At the r2SCAN level, Mg2Fe3Sb (space group R-3m) shows a Fe 3d contribution to N(E_F) in states per eV per Fe atom of 0.91, a Sb 5s contribution to N(E_F) in states per eV per Sb atom of 0.045 and a Sb 5p contribution to N(E_F) in states per eV per Sb atom of 0.16.
According to r²SCAN with HSE06 band edges, nitrogen substituting for oxygen in NiAs-type BaO (space group P63/mmc) has a 300 K emission peak width (FWHM) for capture of a VBM hole by the -1 charge state of 0.46 eV.